Formula  Space group  Theory  Result
ScHfTi2Sb2  I4mm  r²SCAN  volume of the conventional unit cell (12 atoms) 247.3 Å³
ScGaAl2N4  P-42m  GGA-PBEsol  cell volume 92.84 Å³; number of formula units Z 1
Li$_3$ErY$_2$Se$_6$  C2/m, #12  r²SCAN  unit cell volume (Z = 2) 552.5 Å³
MgZn$_7$S$_6$O$_2$  P3m1, #156  r²SCAN  conventional cell volume 281.2 Å³; number of formula units Z 1
BaCu2Se2  I4/mmm  LDA  unit-cell volume 202.9 Å³; number of formula units Z 2; volume per atom 20.29 Å³
C$_2$H$_4$Bi$_4$  Cc, #9  rVV10  unit cell volume 851.1 Å³; number of atoms in the cell 40; volume per atom 21.28 Å³
A15 V$_3$Au  Pm$\bar{3}$n, #223  PET-OMat-S (machine-learned potential)  unit cell volume 115.7 Å³; number of atoms in the cell 8; volume per atom 14.47 Å³
HfZr3SSe7  P3m1  LDA  volume of the unit cell (12 atoms) 275.0 Å³; volume per atom 22.92 Å³
Sr$_4$Ag  I4/m, #87  r²SCAN  cell volume V 449.7 Å³; number of formula units Z 2; volume per atom 44.97 Å³
BaMoS$_3$  P6$_3$/mmc, #194  SevenNet-l3i5 (machine-learned potential)  conventional cell volume 229.4 Å³; number of atoms in the cell 10; volume per atom 22.94 Å³
IrAlO$_4$  I4$_1$md, #109  r²SCAN  unit cell volume (Z = 4) 233.4 Å³; volume per atom 9.726 Å³
orthorhombic CaZrO$_3$  Pnma, #62  PET-MAD-S 1.6 (machine-learned potential)  volume of the conventional unit cell (Z = 4) 257.7 Å³; volume per atom 12.89 Å³